We ran HSE06 with spin-orbit coupling on (NH4)2Pb2BiTe3F3 (R3m) and found that its HSE06+SOC band gap is 0.43 eV, its HSE06 spin splitting at the valence band maximum is 125 meV, its HSE06 spin splitting at the conduction band minimum is 449 meV, its HSE06 linear spin-splitting constant α<sub>CBM</sub> is 3.51 eV Å, its HSE06 Rashba fraction of the CBM spin texture is 100 % and its fraction of the CBM spin texture along a single axis (HSE06) is 50 %.